Computed values

We ran HSE06 on L12 Ni3Fe in Pm-3m (-1.2% biaxial strain parallel to (001)) and found that its lowest optical phonon at the zone centre (negative if imaginary) is 212.3 cm⁻¹.